Compound  Symmetry  Case  Theory  Peak τ-scaled power factor σS²/τ at 300 K [×10¹⁰ W/(m K² s)]  Peak τ-scaled power factor σS²/τ at 600 K [×10¹⁰ W/(m K² s)]  Peak τ-scaled power factor σS²/τ at 900 K [×10¹⁰ W/(m K² s)]
F6Rb3Sc  Fm-3m  conduction electrons  r²SCAN + SOC  3.1  8.4  15